Within r²SCAN, RuCoAs6 in C2/m, monoclinic is found to have an energy above hull (E_hull) of 64 meV atom⁻¹, a cohesive energy (E_coh) of 3.78 eV per atom, a density of states at the Fermi energy of 0.43 per eV per atom, a band-structure Sommerfeld coefficient γ_band of 8.00 mJ/(mol K²) and a ρ of 6.93 g cm⁻³.
amorphous silicon aluminum magnesium zirconium oxynitride (Al/(Si+Al+Mg+Zr) = 0.15, Mg/(Si+Al+Mg+Zr) = 0.13, Zr/(Si+Al+Mg+Zr) = 0.11, N/(N+O) = 0.45) was studied in r2SCAN+rVV10 (remark: a learned potential made the glass), where its vibrational entropy at 300 K equals 1.58 k_B per atom and its zero-point energy per atom equals 98.1 meV atom⁻¹.
Within r²SCAN, Ga3YCa in Cmcm, orthorhombic is found to have an energy above hull (E_hull) of 44 meV atom⁻¹, a cohesive energy (E_coh) of 3.58 eV per atom, a density of states at the Fermi energy of 0.57 per eV per atom, a band-structure Sommerfeld coefficient γ_band of 6.70 mJ/(mol K²) and a ρ of 4.83 g cm⁻³.
Within PBEsol+DMFT, Ir3RuLa2 in P6_3/mmc, hexagonal is found to have a γ of 11.934 mJ/(mol K²).
Within r²SCAN, NbZrLi4Te2O12 in P1, triclinic is found to have an energy above hull (E_hull) of 61 meV atom⁻¹, a cohesive energy (E_coh) of 5.02 eV per atom, a density of states at the Fermi energy of 0.12 per eV per atom, a band-structure Sommerfeld coefficient γ_band of 5.6 mJ/(mol K²), a ρ of 5.11 g cm⁻³ and a SOC-corrected formation energy of -2.156 eV per atom.
Cr3BO6 in Pnma, orthorhombic was studied in r2SCAN+U, where its CV,m at 50 K equals 7 J/(mol K), its CV,m at 100 K equals 38 J/(mol K), its CV,m at 200 K equals 110 J/(mol K), its CV,m at 298 K equals 159 J/(mol K), its CV,m at 600 K equals 218 J/(mol K) and its CV,m at 1000 K equals 237 J/(mol K).
Within PBEsol+DMFT, a 2D form of VHf2S4Te2 in C2/m, monoclinic (1 layer) is found to have a γ of 54.081 mJ/(mol K²).
Within r2SCAN+U, schafarzikite-type MnSb2O4 is found to have a CV,m at 50 K of 35.0 J/(mol K), a CV,m at 100 K of 72.8 J/(mol K), a CV,m at 200 K of 118.3 J/(mol K), a CV,m at 298 K of 141.4 J/(mol K), a CV,m at 600 K of 164.5 J/(mol K) and a CV,m at 1000 K of 170.8 J/(mol K).
Within r²SCAN, Ca5N2S2 in C2/m, monoclinic is found to have a phonon contribution to the entropy (T = 50 K) of 13.5 J/(mol K), a phonon contribution to the entropy (T = 100 K) of 59.4 J/(mol K), a phonon contribution to the entropy (T = 200 K) of 157.5 J/(mol K), a phonon contribution to the entropy (T = 298 K) of 232.2 J/(mol K), a phonon contribution to the entropy (T = 600 K) of 378.9 J/(mol K) and a phonon contribution to the entropy (T = 1000 K) of 491.4 J/(mol K).
Pd6Ni2Mn in C2/m, monoclinic was studied in r²SCAN, where its energy above hull (E_hull) equals 41 meV atom⁻¹, its cohesive energy (E_coh) equals 4.26 eV per atom, its density of states at the Fermi energy equals 0.55 per eV per atom, its band-structure Sommerfeld coefficient γ_band equals 11.61 mJ/(mol K²) and its ρ equals 10.6 g cm⁻³.
Within r²SCAN, Fe15Si in Pm-3m, cubic is found to have an energy above hull (E_hull) of 0.0 meV atom⁻¹, a cohesive energy (E_coh) of 4.73 eV per atom, a density of states at the Fermi energy of 0.51 per eV per atom, a band-structure Sommerfeld coefficient γ_band of 19.2 mJ/(mol K²) and a ρ of 7.72 g cm⁻³.
CoNaCs2F6 in C2/m, monoclinic was studied in r2SCAN+U, where its CV,m at 50 K equals 71 J/(mol K), its CV,m at 100 K equals 137 J/(mol K), its CV,m at 200 K equals 201 J/(mol K), its CV,m at 298 K equals 224 J/(mol K), its CV,m at 600 K equals 242 J/(mol K) and its CV,m at 1000 K equals 247 J/(mol K).
Ag2CdI4 in I-42m was studied in r2SCAN+rVV10, where its CV,m at 50 K equals 112.7 J/(mol K), its CV,m at 100 K equals 152.6 J/(mol K), its CV,m at 200 K equals 168.7 J/(mol K), its CV,m at 298 K equals 171.5 J/(mol K), its CV,m at 600 K equals 173.6 J/(mol K) and its CV,m at 1000 K equals 174.3 J/(mol K).
Within r2SCAN+rVV10, AgLaSrS3 in P2_1/m, monoclinic is found to have a phonon contribution to the entropy (T = 50 K) of 28.8 J/(mol K), a phonon contribution to the entropy (T = 100 K) of 80.4 J/(mol K), a phonon contribution to the entropy (T = 200 K) of 162.0 J/(mol K), a phonon contribution to the entropy (T = 298 K) of 216.6 J/(mol K), a phonon contribution to the entropy (T = 600 K) of 318.0 J/(mol K) and a phonon contribution to the entropy (T = 1000 K) of 393.6 J/(mol K).
Within r²SCAN, CuEr2B4O10 in P2_1/c, monoclinic is found to have a phonon contribution to the entropy (T = 50 K) of 10 J/(mol K), a phonon contribution to the entropy (T = 100 K) of 46 J/(mol K), a phonon contribution to the entropy (T = 200 K) of 133 J/(mol K), a phonon contribution to the entropy (T = 298 K) of 218 J/(mol K), a phonon contribution to the entropy (T = 600 K) of 432 J/(mol K) and a phonon contribution to the entropy (T = 1000 K) of 626 J/(mol K).
A thin film exposing the (001) face of Al12Cr (about 8 Å thick) was studied in PBEsol+DMFT, where its γ equals 23.65 mJ/(mol K²).